Calculated properties

Within PBE+D3, diiron arsenide in P4/nmm is found to have a volume of the unit cell of 73.92 Å³ and a number of atoms in the cell of 6.

Within MACE-MPA-0 (machine-learned potential), rock-salt CsBr in Fm-3m is found to have a unit-cell volume (8 atoms) of 395.2 Å³.

Within r2SCAN, Cu2ZnSiS4 in Fmm2 is found to have a volume of the conventional unit cell of 572.1 Å³, a number of atoms in the cell of 32 and a volume per atom of 17.88 Å³.

Within r2SCAN, MgRe2N4 in P-3m1 is found to have a cell volume of 73.08 Å³ and a number of atoms in the cell of 7.

SnCSi$_{10}$ in Pm was studied in PBE, where its conventional cell volume (12 atoms) equals 232.9 Å³.

Within PBE+D3(BJ), indium(III) sulfide in R$\bar{3}$m is found to have a unit cell volume (hexagonal axes) of 331.4 Å³, a number of atoms in the cell of 15 and a volume per atom of 22.09 Å³.

CsAuF6 in R-3m was studied in HSE06, where its conventional cell volume (hexagonal axes, Z = 3) equals 474.2 Å³.

HfAgCuRb$_{2}$Te$_{4}$ in C222 was studied in PBEsol, where its volume of the conventional unit cell (18 atoms) equals 575.8 Å³ and its volume per atom equals 31.99 Å³.

KCN in Cc was studied in r2SCAN, where its volume of the unit cell equals 273.0 Å³ and its number of formula units Z equals 4.

Within r2SCAN+D3(BJ), GaIn$_{3}$Te$_{4}$ in R3m is found to have a unit cell volume (hexagonal axes, 24 atoms) of 828.8 Å³.

RbAuCl2 in C2/m was studied in r2SCAN+rVV10, where its volume of the unit cell equals 237.4 Å³ and its number of atoms in the cell equals 8.

Within HSEsol, Mg$_{3}$Te$_{2}$Se$_{2}$ in P2$_{1}$/c is found to have a unit cell volume of 384.4 Å³ and a number of formula units Z of 2.

Nd2TcN3 in Immm was studied in r2SCAN+rVV10, where its unit cell volume (12 atoms) equals 175.2 Å³.

SnGe in P3m1 was studied in r2SCAN, where its unit-cell volume equals 174.4 Å³ and its number of formula units Z equals 3.

Within PBEsol, VAs in I41md is found to have a volume of the unit cell of 117.7 Å³ and a number of formula units Z of 4.

coesite (SiO2) in C2/c was studied in r2SCAN, where its unit cell volume (Z = 16) equals 550.1 Å³.

Within PBEsol, NbPbCaLiO$_{6}$ in F$\bar{4}$3m is found to have a volume of the conventional unit cell (Z = 4) of 535.6 Å³.

InAu in Cmmm was studied in PET-OMat-S (machine-learned potential), where its unit-cell volume equals 86.75 Å³ and its number of atoms in the cell equals 4.

Within r2SCAN, Na$_{6}$Si$_{3}$OS$_{8}$ in P2$_{1}$/c is found to have a volume of the conventional unit cell of 1567 Å³ and a number of formula units Z of 4.

Within HSE06, K4HgP2 in R-3m is found to have a cell volume (hexagonal axes, Z = 3) of 759.4 Å³ and a volume per atom of 36.16 Å³.

TaMn2 in P63/mmc was studied in PET-OMat-S (machine-learned potential), where its cell volume V (12 atoms) equals 157.0 Å³ and its volume per atom equals 13.08 Å³.

Al$_{4}$AgCu$_{3}$Mg$_{4}$ in P2/m was studied in EAM (force field), where its unit cell volume (12 atoms) equals 207.6 Å³.

LiGeP in R3m was studied in r2SCAN, where its volume of the conventional unit cell (hexagonal axes) equals 168.8 Å³ and its number of formula units Z equals 3.

RePbBaNaO$_{6}$ in F$\bar{4}$3m was studied in MACE-MPA-0 (machine-learned potential), where its unit cell volume equals 580.2 Å³ and its number of formula units Z equals 4.